Simulation summary

Crystal; Space group; Method; Result
Sm3Y2Pt2Pb; Cmcm; r²SCAN; "volume of the unit cell 856.3 Å³; number of atoms in the cell 32; volume per atom 26.76 Å³"
NpIr₅P₂; #71; r²SCAN; "unit cell volume (16 atoms) 247.7 Å³; volume per atom 15.48 Å³"
InAlO₃; #155; r²SCAN; "volume of the conventional unit cell (hexagonal axes) 317.4 Å³; number of formula units Z 6"
Sm8CoGa3; P63mc; r²SCAN; volume of the conventional unit cell (24 atoms) 636.5 Å³
monoclinic NbTe2; C2/m; r²SCAN; "conventional cell volume (Z = 6) 497.5 Å³; volume per atom 27.64 Å³"
defect chalcopyrite CdGa₂Se₄; -; LDA; unit cell volume (14 atoms) 343.8 Å³
FeTaO₄; #12; GGA-PBEsol; volume of the unit cell (Z = 4) 307.4 Å³
Na2AgNbO4; I-42m; GAM; volume of the conventional unit cell (16 atoms) 269.5 Å³
Zr₄C₃S; #65; r²SCAN; unit-cell volume (Z = 2) 228.2 Å³
SiS; #36; HSE06+D3; "unit cell volume (8 atoms) 182.1 Å³; volume per atom 22.76 Å³"
VFe₂Ni; #123; r²SCAN; unit-cell volume (4 atoms) 46.48 Å³
Lu₂IrCo; #123; PET-OMat-S (machine-learned potential); cell volume (4 atoms) 72.84 Å³
Hg₃PO₄I; #198; GGA-PBEsol; unit-cell volume (36 atoms) 621.2 Å³
AgHg2AuO4; P-1; vdW-DF3-opt2; "cell volume 124.4 Å³; number of formula units Z 1"
Sc₁₆HfGe₁₅O₅₆; #166; r²SCAN; unit-cell volume (hexagonal axes, 264 atoms) 2693 Å³
CaZn₂As₂; #129; vdW-DF3-opt2; conventional cell volume (Z = 2) 203.5 Å³
Rb₂ZnCl₄; #139; PET-MAD-S 1.6 (machine-learned potential); conventional cell volume (14 atoms) 396.0 Å³
Ta₃TiV₂N₆; #174; HSE; unit cell volume (Z = 1) 123.3 Å³
InAlSe3; Cc; r²SCAN; volume of the unit cell (20 atoms) 543.2 Å³
HfGeTe₃; #62; HSE; volume of the conventional unit cell (20 atoms) 676.8 Å³
cubic CsPbBr3; Pm-3m; PET-OMat-S (machine-learned potential); unit cell volume (Z = 1) 216.7 Å³
Y5Si3; P63/mcm; PET-OMAD-S (machine-learned potential); "unit cell volume 381.7 Å³; number of formula units Z 2"
RbUPuO₆; #12; r2SCAN+U; "cell volume 693.0 Å³; number of atoms in the cell 36; volume per atom 19.25 Å³"
RaTe; #225; PET-MAD-S 1.6 (machine-learned potential); "unit cell volume 385.1 Å³; number of formula units Z 4; volume per atom 48.14 Å³"